Al2TaNbO8 (Imm2) by HSE06 => calculated VBM–CBM gap 3.98 eV
La3B2N4, (100)-oriented slab, about 7 Å thick by HSE06 => calculated VBM–CBM gap 0.00 eV
K3Tl2NpS6 (C2/m) by HSE06 => calculated VBM–CBM gap 0.00 eV
K2TiGeO5 (P4/nmm) by HSE06 => calculated VBM–CBM gap 4.99 eV
Sr4SnO6 (R-3c) by DD-r2SCANH with spin-orbit coupling => calculated VBM–CBM gap 5.99 eV
C10H6Br2 (Pnma) by HSE06 => calculated VBM–CBM gap 2.05 eV
NbNi4 (I4/m) by HISS => calculated VBM–CBM gap 0.00 eV
Ti4ZrN4 (I4/m), -4.5% biaxial strain in the (001) plane by HSE06 => calculated VBM–CBM gap 0.00 eV